Simulation summary

LiBaSb (P63/mmc), (10-11) surface by r²SCAN+rVV10 (remark: perhaps lowered by a distortion) -> surface energy σ 0.67 J m-2
RuScZr7 (R3), (22-43) surface by r²SCAN -> surface energy σ 1.69 J m-2
LuTa3ReOs3 (R-3m), (01-12) surface by r²SCAN -> surface energy σ 2.76 J m-2
monoclinic Y2O3 (C2/m), (001) surface, 5.6 Å film by r²SCAN+rVV10 -> surface energy σ 2.21 J m-2; vs experimental value: Y2O3 (monoclinic, C2/m): mean surface energy = 2.78 J/m² (surface enthalpy)
AuCs2N3 (P4/mbm), (101) surface by r²SCAN+rVV10 -> surface energy σ 0.33 J m-2
Mg6Pd (Cmcm), (221) surface by r²SCAN -> surface energy σ 0.88 J m-2
MoO28Si8Y7 (P1), (-311) surface by r²SCAN (remark: may be polar) -> surface energy σ 1.22 J m-2
CaSnTeO6 (P312), (11-22) surface by r²SCAN -> surface energy σ 1.15 J m-2
Sn4S5 (I4/m), (112) surface by r²SCAN+rVV10 -> surface energy σ 0.34 J m-2
Ag8In7Se8TcTe8 (C2), (10-1) surface by r²SCAN+rVV10 -> surface energy σ 0.50 J m-2
Pt5Ge (C2/m), (110) surface, 8.9 Å film by PET-MAD-S 1.6 (machine-learned potential) -> surface energy σ 1.53 J m-2
FeSb8(BF4)7F36 (Cm), (010) surface by r²SCAN+rVV10 (remark: perhaps lowered by a distortion) -> surface energy σ 0.16 J m-2
AlCaIr2Zr (I-4m2), (100) surface, 6.3 Å film by r²SCAN -> surface energy σ 1.48 J m-2
LaPd2Al2 (P4/nmm), (100) surface by r²SCAN -> surface energy σ 1.26 J m-2
CaPtP (Pmc21), (100) surface by r²SCAN+rVV10 -> surface energy σ 1.45 J m-2
Li2EuSiS4 (I-42m), (100) surface by r²SCAN -> surface energy σ 0.50 J m-2